Compound & Symmetry & Functional & Result \\
\hline
PdAuTe2 & P4/mmm & r2SCAN+rVV10 & density 10.02 g/cm³; energy above competing phases 217 meV/atom; cohesive energy 3.36 eV/atom; states at Fermi level 0.42 per eV per atom \\
ZrPtSi & P6$_3$mc, No. 186 & DFT-r2SCAN & density 10.12 g/cm³; energy above competing phases 101 meV/atom; cohesive energy 6.48 eV/atom; states at Fermi level 0.22 per eV per atom \\
FeCrBr$_4$ & P2/c, No. 13 & r2SCAN+U+rVV10 & density 4.56 g/cm³ \\
Pa$_3$Mn$_2$ & P$\bar{1}$, No. 2 & DFT-r2SCAN & density 13.37 g/cm³; cohesive energy 4.98 eV/atom; states at Fermi level 1.062 per eV per atom \\
BaZnSbF & P4/nmm, No. 129 & DFT-PBE & density 5.77 g/cm³; energy above competing phases -7 meV/atom; cohesive energy 3.52 eV/atom; states at Fermi level 0.098 per eV per atom \\
MnB$_2$O$_4$ & I$\bar{4}$, No. 82 & r2SCAN+U & density 3.82 g/cm³; energy above competing phases 43 meV/atom \\
Zn2ScNbO6 & R3 & DFT-r2SCAN & density 5.44 g/cm³; energy above competing phases 55 meV/atom; cohesive energy 5.64 eV/atom \\
CeNi$_4$In & F$\bar{4}$3m, No. 216 & DFT-r2SCAN & density 9.33 g/cm³; energy above competing phases -2 meV/atom; cohesive energy 4.51 eV/atom; states at Fermi level 1.10 per eV per atom \\
YGe$_3$ & Pm$\bar{3}$m, No. 221 & DFT-r2SCAN & density 6.40 g/cm³; energy above competing phases 184 meV/atom; cohesive energy 4.27 eV/atom; states at Fermi level 0.53 per eV per atom \\
Tl$_2$CaPb$_2$Cu$_2$O$_8$ & I4/mmm, No. 139 & DFT-r2SCAN & density 8.79 g/cm³; energy above competing phases 69 meV/atom; cohesive energy 3.99 eV/atom \\
SnPb$_2$Sm & P4/mmm, tetragonal & DFT-r2SCAN & density 10.02 g/cm³; energy above competing phases 37 meV/atom; states at Fermi level 0.59 per eV per atom \\
InGa$_2$AsTe$_3$ & Cm, No. 8 & r2SCAN+rVV10 & density 5.64 g/cm³; energy above competing phases 37 meV/atom; cohesive energy 3.13 eV/atom \\